DFT results

a SnS/PdS₂ heterobilayer was studied in HSE06 with r²SCAN's spin-orbit shift, where its theoretical lower sheet's gap equals 2.21 eV and its theoretical upper sheet's gap equals 2.13 eV.
a HfSe₂/MoₓW₁₋ₓTe₂ (x = 0.25) heterobilayer was studied in HSE06 with r²SCAN's spin-orbit shift (remark: unreliable, as it has next to no gap), where its theoretical lower sheet's gap equals 1.22 eV and its theoretical upper sheet's gap equals 1.13 eV.
a GaTe/GeH heterobilayer was studied in HSE06 with r²SCAN's spin-orbit shift, where its theoretical lower sheet's gap equals 1.95 eV and its theoretical upper sheet's gap equals 2.11 eV.
Within HSE06 with r²SCAN's spin-orbit shift, Mo0.25W0.75Se2 on HfSSe is found to have a theoretical lower sheet's gap of 1.41 eV and a theoretical upper sheet's gap of 1.74 eV.
Within HSE06 with r²SCAN's spin-orbit shift, a HfNI/WTeS heterobilayer is found to have a theoretical lower sheet's gap of 1.649 eV and a theoretical upper sheet's gap of 1.367 eV.
MoS2 on WSe2 was studied in HSE06 with r²SCAN's spin-orbit shift, where its theoretical lower sheet's gap equals 1.72 eV and its theoretical upper sheet's gap equals 2.07 eV.